1T-platinum ditelluride; vdW-DF-cx; cell volume V (3 atoms) 73.41 Å³
Li₃Lu₃Si₂C in No. 189; r2SCAN; volume of the conventional unit cell 151.5 Å³; number of atoms in the cell 9
CoPt₂Ni₃ in No. 156; PBEsol; unit cell volume 73.81 Å³; number of atoms in the cell 6
Ba₄SnP in No. 123; PBEsol; unit cell volume 245.3 Å³; number of atoms in the cell 6
EuGd₂S₄ in No. 122; PBE+U; volume of the unit cell (Z = 4) 625.5 Å³
scheelite-type lutetium orthovanadate in No. 88; WC; unit cell volume 268.7 Å³; number of atoms in the cell 24
Mg2Zn3STe4 in R3m; PET-OMat-S+D3(BJ) (machine-learned potential); volume of the conventional unit cell (hexagonal axes) 835.1 Å³; number of formula units Z 3
Ti₄GaC₂S in No. 187; MACE-MPA-0 (machine-learned potential); conventional cell volume (Z = 1) 104.8 Å³